Ca2Ru2Si2C (space group No. 12) / r²SCAN / mean atoms-in-molecules (AIM) basin volume for Ca: 13.2 Å³ / mean atoms-in-molecules (AIM) basin volume for Ru: 20.8 Å³ / mean atoms-in-molecules (AIM) basin volume for Si: 19.8 Å³ / mean atoms-in-molecules (AIM) basin volume for C: 13.8 Å³
Eu5O4(SeO3)2Cl3 (space group C2/m) / r²SCAN / mean atoms-in-molecules (AIM) basin volume for Eu: 15.5 Å³ / mean atoms-in-molecules (AIM) basin volume for Se: 15.1 Å³ / mean atoms-in-molecules (AIM) basin volume for Cl: 31.5 Å³ / mean atoms-in-molecules (AIM) basin volume for O: 13.7 Å³
ScW2Tc3 (space group No. 123) / r²SCAN / mean atoms-in-molecules (AIM) basin volume for Sc: 10.1 Å³ / mean atoms-in-molecules (AIM) basin volume for W: 14.9 Å³ / mean atoms-in-molecules (AIM) basin volume for Tc: 18.1 Å³
AgVS2 (space group No. 194) / r²SCAN / mean atoms-in-molecules (AIM) basin volume for Ag: 21.2 Å³ / mean atoms-in-molecules (AIM) basin volume for V: 9.2 Å³ / mean atoms-in-molecules (AIM) basin volume for S: 19.7 Å³
NiPd5 (space group No. 155) / r²SCAN / mean atoms-in-molecules (AIM) basin volume for Ni: 11.4 Å³ / mean atoms-in-molecules (AIM) basin volume for Pd: 15.1 Å³
CePuH2Br4 (space group No. 187) / r2SCAN+rVV10 / mean atoms-in-molecules (AIM) basin volume for Ce: 19.0 Å³ / mean atoms-in-molecules (AIM) basin volume for Pu: 19.6 Å³ / mean atoms-in-molecules (AIM) basin volume for H: 7.7 Å³ / mean atoms-in-molecules (AIM) basin volume for Br: 34.4 Å³
Zr3CTe (space group No. 63) / r²SCAN / mean atoms-in-molecules (AIM) basin volume for Zr: 16.2 Å³ / mean atoms-in-molecules (AIM) basin volume for C: 15.4 Å³ / mean atoms-in-molecules (AIM) basin volume for Te: 30.4 Å³
CaLa2Ag2Al7 (space group R-3m) / r²SCAN / mean atoms-in-molecules (AIM) basin volume for Ca: 14.9 Å³ / mean atoms-in-molecules (AIM) basin volume for La: 23.4 Å³ / mean atoms-in-molecules (AIM) basin volume for Ag: 26.3 Å³ / mean atoms-in-molecules (AIM) basin volume for Al: 19.5 Å³
BaMgIn6 (space group No. 123) / r²SCAN / mean atoms-in-molecules (AIM) basin volume for Ba: 30.7 Å³ / mean atoms-in-molecules (AIM) basin volume for Mg: 8.1 Å³ / mean atoms-in-molecules (AIM) basin volume for In: 32.2 Å³
Tm4B3C4 (space group No. 2) / r²SCAN / mean atoms-in-molecules (AIM) basin volume for Tm: 13.5 Å³ / mean atoms-in-molecules (AIM) basin volume for B: 7.7 Å³ / mean atoms-in-molecules (AIM) basin volume for C: 16.3 Å³
KZnMnCl5 (space group C2/c) / r2SCAN+U+rVV10 / mean atoms-in-molecules (AIM) basin volume for K: 21.2 Å³ / mean atoms-in-molecules (AIM) basin volume for Zn: 12.5 Å³ / mean atoms-in-molecules (AIM) basin volume for Mn: 11.5 Å³ / mean atoms-in-molecules (AIM) basin volume for Cl: 31.5 Å³
SrCa2ZnN (space group No. 123) / r2SCAN+rVV10 / mean atoms-in-molecules (AIM) basin volume for Sr: 20.7 Å³ / mean atoms-in-molecules (AIM) basin volume for Ca: 16.1 Å³ / mean atoms-in-molecules (AIM) basin volume for Zn: 49.4 Å³ / mean atoms-in-molecules (AIM) basin volume for N: 21.4 Å³
ScHf2TiN4 (space group No. 10) / r²SCAN / mean atoms-in-molecules (AIM) basin volume for Sc: 8.6 Å³ / mean atoms-in-molecules (AIM) basin volume for Hf: 10.7 Å³ / mean atoms-in-molecules (AIM) basin volume for Ti: 8.7 Å³ / mean atoms-in-molecules (AIM) basin volume for N: 12.4 Å³
ScMgSn2 (space group P4/mmm) / r²SCAN / mean atoms-in-molecules (AIM) basin volume for Sc: 13.4 Å³ / mean atoms-in-molecules (AIM) basin volume for Mg: 7.5 Å³ / mean atoms-in-molecules (AIM) basin volume for Sn: 34.9 Å³
MgIr3Si7 (space group No. 167) / r²SCAN / mean atoms-in-molecules (AIM) basin volume for Mg: 5.9 Å³ / mean atoms-in-molecules (AIM) basin volume for Ir: 23.7 Å³ / mean atoms-in-molecules (AIM) basin volume for Si: 12.3 Å³
Sr3ZnSn3 (space group No. 12) / r²SCAN / mean atoms-in-molecules (AIM) basin volume for Sr: 22.0 Å³ / mean atoms-in-molecules (AIM) basin volume for Zn: 23.3 Å³ / mean atoms-in-molecules (AIM) basin volume for Sn: 43.1 Å³
Sc2Mg2Hf3 (space group Cmmm) / r²SCAN / mean atoms-in-molecules (AIM) basin volume for Sc: 16.2 Å³ / mean atoms-in-molecules (AIM) basin volume for Mg: 27.8 Å³ / mean atoms-in-molecules (AIM) basin volume for Hf: 25.7 Å³
Zr2Au6Zn (space group No. 12) / r²SCAN / mean atoms-in-molecules (AIM) basin volume for Zr: 13.0 Å³ / mean atoms-in-molecules (AIM) basin volume for Au: 20.8 Å³ / mean atoms-in-molecules (AIM) basin volume for Zn: 12.7 Å³
ScMgCuGa (space group No. 216) / r²SCAN / mean atoms-in-molecules (AIM) basin volume for Sc: 11.8 Å³ / mean atoms-in-molecules (AIM) basin volume for Mg: 5.9 Å³ / mean atoms-in-molecules (AIM) basin volume for Cu: 22.8 Å³ / mean atoms-in-molecules (AIM) basin volume for Ga: 27.2 Å³
CsNdS2 (space group P63/mmc) / r2SCAN+rVV10 / mean atoms-in-molecules (AIM) basin volume for Cs: 36.4 Å³ / mean atoms-in-molecules (AIM) basin volume for Nd: 19.4 Å³ / mean atoms-in-molecules (AIM) basin volume for S: 33.6 Å³
SrFeIO6 (space group No. 149) / r²SCAN / mean atoms-in-molecules (AIM) basin volume for Sr: 17.8 Å³ / mean atoms-in-molecules (AIM) basin volume for Fe: 7.8 Å³ / mean atoms-in-molecules (AIM) basin volume for I: 8.4 Å³ / mean atoms-in-molecules (AIM) basin volume for O: 15.2 Å³
Sc5Sn2Sb (space group No. 140) / r²SCAN / mean atoms-in-molecules (AIM) basin volume for Sc: 14.6 Å³ / mean atoms-in-molecules (AIM) basin volume for Sn: 35.2 Å³ / mean atoms-in-molecules (AIM) basin volume for Sb: 41.1 Å³
Ca2PdO3 (space group Immm) / r²SCAN / mean atoms-in-molecules (AIM) basin volume for Ca: 11.7 Å³ / mean atoms-in-molecules (AIM) basin volume for Pd: 15.3 Å³ / mean atoms-in-molecules (AIM) basin volume for O: 13.3 Å³
ScTiAs2 (space group R-3m) / r²SCAN / mean atoms-in-molecules (AIM) basin volume for Sc: 10.9 Å³ / mean atoms-in-molecules (AIM) basin volume for Ti: 10.6 Å³ / mean atoms-in-molecules (AIM) basin volume for As: 26.8 Å³
AgBi5S8 (space group No. 216) / r2SCAN+rVV10 / mean atoms-in-molecules (AIM) basin volume for Ag: 24.9 Å³ / mean atoms-in-molecules (AIM) basin volume for Bi: 23.2 Å³ / mean atoms-in-molecules (AIM) basin volume for S: 30.7 Å³
CsUTaO6 (space group No. 74) / r²SCAN / mean atoms-in-molecules (AIM) basin volume for Cs: 39.4 Å³ / mean atoms-in-molecules (AIM) basin volume for U: 14.2 Å³ / mean atoms-in-molecules (AIM) basin volume for Ta: 9.0 Å³ / mean atoms-in-molecules (AIM) basin volume for O: 15.8 Å³
K2LiNiBr6 (space group No. 166) / r2SCAN+U+rVV10 / mean atoms-in-molecules (AIM) basin volume for K: 22.8 Å³ / mean atoms-in-molecules (AIM) basin volume for Li: 3.6 Å³ / mean atoms-in-molecules (AIM) basin volume for Ni: 10.5 Å³ / mean atoms-in-molecules (AIM) basin volume for Br: 35.5 Å³
CsRb3Ag2Sb2 (space group Pm) / r2SCAN+rVV10 / mean atoms-in-molecules (AIM) basin volume for Cs: 40.3 Å³ / mean atoms-in-molecules (AIM) basin volume for Rb: 31.5 Å³ / mean atoms-in-molecules (AIM) basin volume for Ag: 33.8 Å³ / mean atoms-in-molecules (AIM) basin volume for Sb: 50.4 Å³
Cu2ZnIn (space group No. 123) / r²SCAN / mean atoms-in-molecules (AIM) basin volume for Cu: 13.6 Å³ / mean atoms-in-molecules (AIM) basin volume for Zn: 12.5 Å³ / mean atoms-in-molecules (AIM) basin volume for In: 18.3 Å³
La5Ga2Te (space group No. 140) / r²SCAN / mean atoms-in-molecules (AIM) basin volume for La: 28.3 Å³ / mean atoms-in-molecules (AIM) basin volume for Ga: 32.8 Å³ / mean atoms-in-molecules (AIM) basin volume for Te: 42.0 Å³
LiTl2HgBr5 (space group No. 36) / r2SCAN+rVV10 / mean atoms-in-molecules (AIM) basin volume for Li: 3.8 Å³ / mean atoms-in-molecules (AIM) basin volume for Tl: 30.6 Å³ / mean atoms-in-molecules (AIM) basin volume for Hg: 21.5 Å³ / mean atoms-in-molecules (AIM) basin volume for Br: 36.2 Å³
LaTiSb2 (space group No. 129) / r2SCAN+rVV10 / mean atoms-in-molecules (AIM) basin volume for La: 23.3 Å³ / mean atoms-in-molecules (AIM) basin volume for Ti: 15.4 Å³ / mean atoms-in-molecules (AIM) basin volume for Sb: 33.8 Å³